When scandium(III) telluride [No. 167] is calculated with r2SCAN, the volume of the unit cell (hexagonal axes, 30 atoms) is 918.4 Å³.
We ran r2SCAN on YAg2CuF8 [No. 2] and found that its volume of the unit cell (12 atoms) is 162.5 Å³.
We ran r2SCAN on delta-vanadium mononitride and found that its volume of the unit cell (Z = 4) is 69.22 Å³ and its volume per atom is 8.652 Å³.
When magnesium cyanamide [No. 166] is calculated with rMS-RPBEl, the volume of the unit cell (hexagonal axes, Z = 3) is 136.0 Å³ and the volume per atom is 11.34 Å³.
We ran LDA on Na3InCl6 [No. 146] and found that its volume of the unit cell (hexagonal axes) is 700.3 Å³, its number of formula units Z is 3 and its volume per atom is 23.34 Å³.
We ran r2SCAN on ordered Ba0.5Sr0.5NbO3 [No. 225] and found that its volume of the unit cell (40 atoms) is 539.2 Å³.
We ran r²SCAN0 on potassium fluorohafnate [No. 15] and found that its volume of the unit cell is 508.0 Å³ and its number of atoms in the cell is 36.
When Co2Ni11In9 [No. 12] is calculated with PBE, the volume of the unit cell is 657.4 Å³, the number of atoms in the cell is 44 and the volume per atom is 14.94 Å³.
When Ga15TcON15 [No. 8] is calculated with r2SCAN, the volume of the unit cell (64 atoms) is 743.7 Å³.
We ran r²SCAN+rVV10 on FrLaMnSe3 [Cmcm] and found that its volume of the unit cell (24 atoms) is 806.6 Å³.
We ran rVV10 on SnVS2Se2 [P-3m1] and found that its volume of the unit cell (Z = 1) is 134.9 Å³.
When LaCsSeTe [No. 160] is calculated with PET-OMat-S (machine-learned potential), the volume of the unit cell (hexagonal axes, 12 atoms) is 484.1 Å³.
When Ir2SOCl2 [Pm] is calculated with vdW-DF-C09, the volume of the unit cell (6 atoms) is 100.6 Å³ and the volume per atom is 16.76 Å³.
We ran PBEsol on Co6Sn5Al [Cmmm] and found that its volume of the unit cell is 344.2 Å³ and its number of atoms in the cell is 24.
When YGe [No. 11] is calculated with r2SCAN, the volume of the unit cell is 90.93 Å³ and the number of formula units Z is 2.
We ran r2SCAN on ZrGe2N4 [No. 148] and found that its volume of the unit cell (hexagonal axes, Z = 18) is 1701 Å³.